Simulation summary

crystal, symmetry, method, result
Bi2O8Pd3Rh, "P-1, no. 2", r2SCAN, intraband plasma frequency 2.10 eV; root-mean-square Fermi velocity 2.85 ×10⁵ m/s; bulk resistivity × electron mean free path 37.2 ×10⁻¹⁶ Ω m²; minimum plasma energy ħω_p 0.77 eV; max. plasma freq. 3.38 eV; best-axis ρλ 16.7 ×10⁻¹⁶ Ω m²
AlFe2Y, "Pmma, no. 51", r2SCAN, intraband plasma frequency 3.35 eV; root-mean-square Fermi velocity 3.94 ×10⁵ m/s; bulk resistivity × electron mean free path 19.9 ×10⁻¹⁶ Ω m²; minimum plasma energy ħω_p 2.87 eV; max. plasma freq. 3.78 eV; best-axis ρλ 16.8 ×10⁻¹⁶ Ω m²
Pt5Y4Zn, "C2/m, no. 12", r2SCAN, intraband plasma frequency 3.38 eV; root-mean-square Fermi velocity 4.38 ×10⁵ m/s; bulk resistivity × electron mean free path 21.4 ×10⁻¹⁶ Ω m²; minimum plasma energy ħω_p 2.59 eV; max. plasma freq. 3.91 eV; best-axis ρλ 17.5 ×10⁻¹⁶ Ω m²
GaSb5Ti10, "I422, no. 97", r2SCAN, intraband plasma frequency 2.10 eV; root-mean-square Fermi velocity 1.90 ×10⁵ m/s; bulk resistivity × electron mean free path 23.0 ×10⁻¹⁶ Ω m²; minimum plasma energy ħω_p 1.70 eV; max. plasma freq. 2.74 eV; best-axis ρλ 15.0 ×10⁻¹⁶ Ω m²
Pt2Sn2Sr3, "Pbcm, no. 57", r2SCAN, intraband plasma frequency 1.90 eV; root-mean-square Fermi velocity 3.15 ×10⁵ m/s; bulk resistivity × electron mean free path 46.6 ×10⁻¹⁶ Ω m²; minimum plasma energy ħω_p 1.01 eV; max. plasma freq. 2.68 eV; best-axis ρλ 26.5 ×10⁻¹⁶ Ω m²
Nb3Se6Sn, "P6322, no. 182", r2SCAN, intraband plasma frequency 2.04 eV; root-mean-square Fermi velocity 3.31 ×10⁵ m/s; bulk resistivity × electron mean free path 39.3 ×10⁻¹⁶ Ω m²; minimum plasma energy ħω_p 0.67 eV; max. plasma freq. 2.46 eV; best-axis ρλ 27.3 ×10⁻¹⁶ Ω m²
Co6Mo2P3, "Pmmn, no. 59", r2SCAN, intraband plasma frequency 1.84 eV; root-mean-square Fermi velocity 1.44 ×10⁵ m/s; bulk resistivity × electron mean free path 24.4 ×10⁻¹⁶ Ω m²; minimum plasma energy ħω_p 1.46 eV; max. plasma freq. 2.22 eV; best-axis ρλ 17.5 ×10⁻¹⁶ Ω m²
AgIn3Sc4, "P4/mmm, no. 123", r2SCAN, intraband plasma frequency 3.27 eV; root-mean-square Fermi velocity 3.80 ×10⁵ m/s; bulk resistivity × electron mean free path 19.4 ×10⁻¹⁶ Ω m²; minimum plasma energy ħω_p 3.17 eV; max. plasma freq. 3.32 eV; best-axis ρλ 18.3 ×10⁻¹⁶ Ω m²
S3Sc3Se, "I4132, no. 214", r2SCAN, intraband plasma frequency 2.54 eV; root-mean-square Fermi velocity 3.71 ×10⁵ m/s; bulk resistivity × electron mean free path 30.1 ×10⁻¹⁶ Ω m²
LaRh3Zn2, "P6/mmm, no. 191", r2SCAN, intraband plasma frequency 4.28 eV; root-mean-square Fermi velocity 5.03 ×10⁵ m/s; bulk resistivity × electron mean free path 14.6 ×10⁻¹⁶ Ω m²; minimum plasma energy ħω_p 3.46 eV; max. plasma freq. 5.57 eV; best-axis ρλ 9.43 ×10⁻¹⁶ Ω m²
BaPd3Te2, C2/m, r2SCAN, intraband plasma frequency 2.80 eV; root-mean-square Fermi velocity 3.91 ×10⁵ m/s; bulk resistivity × electron mean free path 26.6 ×10⁻¹⁶ Ω m²; minimum plasma energy ħω_p 1.91 eV; max. plasma freq. 3.77 eV; best-axis ρλ 15.8 ×10⁻¹⁶ Ω m²
In12MgSn6, "R-3, no. 148", r2SCAN, intraband plasma frequency 4.70 eV; root-mean-square Fermi velocity 7.02 ×10⁵ m/s; bulk resistivity × electron mean free path 17.1 ×10⁻¹⁶ Ω m²; minimum plasma energy ħω_p 4.58 eV; max. plasma freq. 4.92 eV; best-axis ρλ 16.4 ×10⁻¹⁶ Ω m²
CaAgZn2Al2, P-3m1, r2SCAN, intraband plasma frequency 6.07 eV; root-mean-square Fermi velocity 9.24 ×10⁵ m/s; bulk resistivity × electron mean free path 12.6 ×10⁻¹⁶ Ω m²; minimum plasma energy ħω_p 4.63 eV; max. plasma freq. 6.67 eV; best-axis ρλ 10.7 ×10⁻¹⁶ Ω m²
K8O6Pu, "R-3, no. 148", r2SCAN+rVV10, intraband plasma frequency 0.51 eV; root-mean-square Fermi velocity 1.93 ×10⁵ m/s; bulk resistivity × electron mean free path 627 ×10⁻¹⁶ Ω m²; minimum plasma energy ħω_p 0.07 eV; max. plasma freq. 0.62 eV; best-axis ρλ 440 ×10⁻¹⁶ Ω m²
Ir2La5Pt2, "Cmce, no. 64", r2SCAN, intraband plasma frequency 2.18 eV; root-mean-square Fermi velocity 3.06 ×10⁵ m/s; bulk resistivity × electron mean free path 34.2 ×10⁻¹⁶ Ω m²; minimum plasma energy ħω_p 1.57 eV; max. plasma freq. 2.53 eV; best-axis ρλ 27.3 ×10⁻¹⁶ Ω m²
Al4Co, "Cmmm, no. 65", r2SCAN, intraband plasma frequency 4.68 eV; root-mean-square Fermi velocity 7.83 ×10⁵ m/s; bulk resistivity × electron mean free path 18.5 ×10⁻¹⁶ Ω m²; minimum plasma energy ħω_p 3.62 eV; max. plasma freq. 5.84 eV; best-axis ρλ 13.2 ×10⁻¹⁶ Ω m²
Ag6BaSi2, "P4/mmm, no. 123", r2SCAN, intraband plasma frequency 4.91 eV; root-mean-square Fermi velocity 8.23 ×10⁵ m/s; bulk resistivity × electron mean free path 17.3 ×10⁻¹⁶ Ω m²; minimum plasma energy ħω_p 4.88 eV; max. plasma freq. 4.93 eV; best-axis ρλ 17.0 ×10⁻¹⁶ Ω m²
Ag2Au9Sb, P4/mmm, r2SCAN, intraband plasma frequency 5.73 eV; root-mean-square Fermi velocity 9.31 ×10⁵ m/s; bulk resistivity × electron mean free path 14.7 ×10⁻¹⁶ Ω m²; minimum plasma energy ħω_p 5.61 eV; max. plasma freq. 5.79 eV; best-axis ρλ 14.3 ×10⁻¹⁶ Ω m²
BaMg11Au, C2/m, r2SCAN, intraband plasma frequency 4.12 eV; root-mean-square Fermi velocity 5.93 ×10⁵ m/s; bulk resistivity × electron mean free path 19.0 ×10⁻¹⁶ Ω m²; minimum plasma energy ħω_p 3.79 eV; max. plasma freq. 4.64 eV; best-axis ρλ 16.3 ×10⁻¹⁶ Ω m²
AuHfPt, "P4/mmm, no. 123", r2SCAN, intraband plasma frequency 4.31 eV; root-mean-square Fermi velocity 6.13 ×10⁵ m/s; bulk resistivity × electron mean free path 16.7 ×10⁻¹⁶ Ω m²; minimum plasma energy ħω_p 3.40 eV; max. plasma freq. 4.70 eV; best-axis ρλ 14.1 ×10⁻¹⁶ Ω m²
Hf2Pd6Au, C2/m, r2SCAN, intraband plasma frequency 3.53 eV; root-mean-square Fermi velocity 3.48 ×10⁵ m/s; bulk resistivity × electron mean free path 15.8 ×10⁻¹⁶ Ω m²; minimum plasma energy ħω_p 3.36 eV; max. plasma freq. 3.82 eV; best-axis ρλ 14.5 ×10⁻¹⁶ Ω m²
Ag2LiNpS4, "P2/m, no. 10", r2SCAN, intraband plasma frequency 0.35 eV; root-mean-square Fermi velocity 1.49 ×10⁵ m/s; bulk resistivity × electron mean free path 678 ×10⁻¹⁶ Ω m²; minimum plasma energy ħω_p 0.25 eV; max. plasma freq. 0.48 eV; best-axis ρλ 386 ×10⁻¹⁶ Ω m²
Bi, "C2/m, no. 12", r2SCAN+rVV10, intraband plasma frequency 8.96 eV; root-mean-square Fermi velocity 14.4 ×10⁵ m/s; bulk resistivity × electron mean free path 9.16 ×10⁻¹⁶ Ω m²; minimum plasma energy ħω_p 7.11 eV; max. plasma freq. 10.10 eV; best-axis ρλ 7.51 ×10⁻¹⁶ Ω m²
Ca3Au4In7, C2/m, r2SCAN, intraband plasma frequency 4.26 eV; root-mean-square Fermi velocity 6.69 ×10⁵ m/s; bulk resistivity × electron mean free path 19.4 ×10⁻¹⁶ Ω m²; minimum plasma energy ħω_p 3.53 eV; max. plasma freq. 5.23 eV; best-axis ρλ 13.4 ×10⁻¹⁶ Ω m²
MnP-type FeP, -, r2SCAN, intraband plasma frequency 1.19 eV; root-mean-square Fermi velocity 2.40 ×10⁵ m/s; bulk resistivity × electron mean free path 94.9 ×10⁻¹⁶ Ω m²; minimum plasma energy ħω_p 1.04 eV; max. plasma freq. 1.39 eV; best-axis ρλ 77.7 ×10⁻¹⁶ Ω m²
Rh7Si4Zr3, "C2/m, no. 12", r2SCAN, intraband plasma frequency 2.59 eV; root-mean-square Fermi velocity 2.87 ×10⁵ m/s; bulk resistivity × electron mean free path 23.8 ×10⁻¹⁶ Ω m²; minimum plasma energy ħω_p 2.22 eV; max. plasma freq. 2.90 eV; best-axis ρλ 19.3 ×10⁻¹⁶ Ω m²
AgAu2Ca, "Cmcm, no. 63", r2SCAN, intraband plasma frequency 5.63 eV; root-mean-square Fermi velocity 8.93 ×10⁵ m/s; bulk resistivity × electron mean free path 14.6 ×10⁻¹⁶ Ω m²; minimum plasma energy ħω_p 5.38 eV; max. plasma freq. 5.97 eV; best-axis ρλ 13.1 ×10⁻¹⁶ Ω m²
AuIrSr4, "P4/mmm, no. 123", r2SCAN, intraband plasma frequency 1.54 eV; root-mean-square Fermi velocity 4.70 ×10⁵ m/s; bulk resistivity × electron mean free path 99.7 ×10⁻¹⁶ Ω m²; minimum plasma energy ħω_p 1.47 eV; max. plasma freq. 1.57 eV; best-axis ρλ 96.4 ×10⁻¹⁶ Ω m²
Mg4Pd15Cu, P4/mmm, r2SCAN, intraband plasma frequency 5.07 eV; root-mean-square Fermi velocity 3.86 ×10⁵ m/s; bulk resistivity × electron mean free path 9.31 ×10⁻¹⁶ Ω m²; minimum plasma energy ħω_p 4.77 eV; max. plasma freq. 5.22 eV; best-axis ρλ 8.93 ×10⁻¹⁶ Ω m²
Ca12MgAg5, Immm, r2SCAN, intraband plasma frequency 2.67 eV; root-mean-square Fermi velocity 3.20 ×10⁵ m/s; bulk resistivity × electron mean free path 24.3 ×10⁻¹⁶ Ω m²; minimum plasma energy ħω_p 2.55 eV; max. plasma freq. 2.81 eV; best-axis ρλ 23.1 ×10⁻¹⁶ Ω m²
CuHf4N2, "Cmcm, no. 63", r2SCAN, intraband plasma frequency 3.42 eV; root-mean-square Fermi velocity 4.33 ×10⁵ m/s; bulk resistivity × electron mean free path 19.1 ×10⁻¹⁶ Ω m²; minimum plasma energy ħω_p 2.71 eV; max. plasma freq. 4.10 eV; best-axis ρλ 13.4 ×10⁻¹⁶ Ω m²
Ti6RhAs2, P-62m, r2SCAN, intraband plasma frequency 3.26 eV; root-mean-square Fermi velocity 2.92 ×10⁵ m/s; bulk resistivity × electron mean free path 14.0 ×10⁻¹⁶ Ω m²; minimum plasma energy ħω_p 2.16 eV; max. plasma freq. 4.75 eV; best-axis ρλ 6.80 ×10⁻¹⁶ Ω m²